First-principles data

When Li3H2F (P-3m1) is calculated with DFT-r2SCAN, the net magnetic moment is 0.00 μB per formula unit.
We ran r2SCAN+U on FeZn3O4 (P1, No. 1) and found that its net moment is 0.00 μB/formula unit.
We ran r2SCAN-L on Pd3NiFeZr (R3m, No. 160) (remark: another spin order may be lower) and found that its total spin moment per formula unit is 3.45 μB.
When TaFePb2O6 (I4/m, No. 87) is calculated with LDA+U+SOC (remark: not the ground state), the net magnetic moment is 5.00 μB/formula unit.
We ran DFT-r2SCAN on TiNiN2 (I-42d, No. 122) and found that its total magnetic moment per formula unit is 2.0 μB.
When In2GaAlAs4 (I-4) is calculated with DFT-r2SCAN, the net moment is 0.00 μB per formula unit.
When PdRh5Ti6 (Immm, No. 71) is calculated with DFT-r2SCAN, the net moment per formula unit is 0.00 μB.
We ran DFT-r2SCAN on CoBO3 (Pbca, No. 61) and found that its total spin moment is 0.00 μB per formula unit.
We ran DFT-r2SCAN on Sc3CuO6 (P-1, No. 2) and found that its total magnetic moment is 0.00 μB/formula unit.
We ran DFT (LDA) on AgMnHf (I4mm, No. 107) (remark: another spin order may be lower) and found that its net moment is 2.36 μB/formula unit.
We ran DFT-r2SCAN on SrMnPF (P4/nmm) and found that its net magnetic moment is 0.00 μB/formula unit.
We ran HSE06+D3(BJ) on V2S3Se (P3m1, No. 156) (remark: another spin order may be lower) and found that its total magnetic moment per formula unit is 2.00 μB.
We ran DFT-PBEsol on VTiC2 (I41/amd, No. 141) and found that its total magnetic moment per formula unit is 0.00 μB.
When Gd2NH3 (I-42d, No. 122) is calculated with DFT-r2SCAN (remark: the magnetic order is undecided), the magnetic moment is 14.00 μB/formula unit.
We ran DFT-PBEsol on Sc4C2As (Cmcm, No. 63) (remark: the magnetic order is undecided) and found that its total spin moment per formula unit is 0.8 μB.
We ran DFT-r2SCAN on GaCdAgTe3 (C222, No. 21) and found that its total magnetic moment is 0.00 μB/formula unit.
When CrPtO2 (C2/m, No. 12) is calculated with SCAN, the net magnetic moment is 0.00 μB per formula unit.
We ran DFT-r2SCAN on NiCuSe2 (P-1, No. 2) (remark: the magnetic order is undecided) and found that its net moment is 0.00 μB per formula unit.
We ran DFT (LDA) on CrNbN2 (P4/mmm, No. 123) (remark: another spin order may be lower) and found that its total magnetic moment per formula unit is 2.26 μB.
When SnTi2CaO6 (Pmn21, No. 31) is calculated with DFT-PBEsol, the net moment is 0.00 μB/formula unit.
We ran DFT-r2SCAN on AlMgGdO4 (P21/c, No. 14) (remark: the magnetic order is undecided) and found that its total magnetic moment is 0.00 μB/formula unit.
When NaCl-type NpAs is calculated with DFT-r2SCAN, the net magnetic moment per formula unit is 3.91 μB.
We ran DFT-r2SCAN on MnLi2S2 (P-3m1, No. 164) and found that its net moment is 0.00 μB/formula unit.
When Cu2CaSrO4 (P4/mmm, No. 123) is calculated with vdW-DF-cx, the total spin moment is 0.00 μB/formula unit.
We ran DFT-r2SCAN on BeNi2 (I4/mcm, No. 140) and found that its magnetic moment is 0.00 μB per formula unit.
We ran r2SCAN+U on VCaO2 (I41/amd, No. 141) and found that its net moment per formula unit is 0.00 μB.
When Co2Fe2Ge (R-3m, No. 166) is calculated with r2SCAN+rVV10, the net moment is 8.64 μB per formula unit.
We ran DFT-r2SCAN on Nb2CSe2 (R-3m, No. 166) and found that its magnetic moment per formula unit is 0.00 μB.
When SnGeSe2 (Cm, No. 8) is calculated with DFT-r2SCAN, the total spin moment is 0.00 μB/formula unit.
We ran rMGGAC on L10 CoNi (P4/mmm) and found that its net moment per formula unit is 2.61 μB.
We ran r2SCAN+U on Mn2Ag3Sb3O12 (R3, No. 146) (remark: the magnetic order is undecided) and found that its total magnetic moment is 2.0 μB per formula unit.
When C6H5O4N3 (P21/c, No. 14) is calculated with r2SCAN+rVV10, the magnetic moment is 0.00 μB per formula unit.